DFT results

Formula	Space group	Case	Functional	Remark	Result
NbAl3–Ge (001) interface	-	-	r²SCAN	-	γ_int 1.24 J m⁻²
BaY3Te4	P63mc	-	r2SCAN+rVV10	-	E_form -1.68 eV per atom
LaCd2SnGe	I4mm	-	r²SCAN	-	ρ 7.348 g/cm³; average nearest-neighbor distance ⟨dNN⟩ 2.898 angstrom; lattice parameter a 4.404 angstrom; cell length c 12.94 angstrom; average distance from the Cd site to its 4 nearest neighbors 2.884 angstrom
P6/mmm NbB2(10-11) on R-3c InF3(10-14)	-	-	r2SCAN+rVV10	this method failed a lab check: work of separation	interface separation energy 1.37 J m⁻²
CuF3	P6322	-	r²SCAN	-	vibrational Helmholtz free energy at 50 K 59 meV/atom; vibrational Helmholtz free energy at 100 K 58 meV/atom; vibrational Helmholtz free energy at 200 K 49 meV/atom; vibrational Helmholtz free energy at 298 K 33 meV/atom; vibrational Helmholtz free energy at 600 K -55 meV/atom; vibrational Helmholtz free energy at 1000 K -229 meV/atom
SnGe4C	I-4m2	under 1 GPa pressure	PET-OMat-S (machine-learned potential)	-	lowest optical-branch frequency at the BZ center (negative for an imaginary mode) 52.23 cm⁻¹
HfZrSnSe6	R3	atomically thin sheet, number of layers: 2	r2SCAN+rVV10	-	cleavage energy 0.29 J m⁻²
BaPa2O6	P-3m1	-	HSE	-	calculated smallest valence-to-conduction band separation at the same k-point 5.03 eV; calculated band gap including spin-orbit coupling 4.69 eV; calculated lowest direct energy gap with spin–orbit effects 4.79 eV